- InBi in F-43m: HSE12s computed band-gap energy 0.0 eV
- zinc-blende ZnSe, N_{i} migration, neutral charge state, unpaired electrons: 1: HSE barrier to long-range migration in three dimensions 1.37 eV
- alpha-TiNI in Pmmn: r2SCAN+rVV10 (remark: may be too low, without LO-TO splitting) highest phonon frequency ω_max 779 1/cm
- VIr3 on c-BN(001): r²SCAN specific interface energy γ_i 4.22 J/m2